Calculations on a (101)-oriented surface of tetragonal FOY [P4/nmm] (top layer OF, then Y, from the bulk band edges) with r²SCAN yield a surface ionisation energy of 6.43 eV.

Calculations on the point defect Vac_Ta^0 (16-fold site) in Cr9Ta4 [R-3m] (chromium-rich, 52 atoms/cell) with PBEsol yield a defect formation enthalpy ΔHf of 4.88 eV.

Calculations on ordered Mg0.75Cd0.25Sb2 [P1] with r²SCAN+rVV10 yield a calculated VBM–CBM gap of 1.10 eV.

Calculations on K2MgO6Se2 [R-3m] with r²SCAN yield a root-mean-square displacement of potassium along the c axis at 298 K of 0.110 Å, an rms vibrational amplitude of potassium in a direction perpendicular to c at 298 K of 0.151 Å, a root-mean-square displacement of magnesium along the c axis at 298 K of 0.101 Å, an rms vibrational amplitude of magnesium in a direction perpendicular to c at 298 K of 0.085 Å, a root-mean-square displacement of selenium along the c axis at 298 K of 0.089 Å and an rms vibrational amplitude of selenium in a direction perpendicular to c at 298 K of 0.084 Å.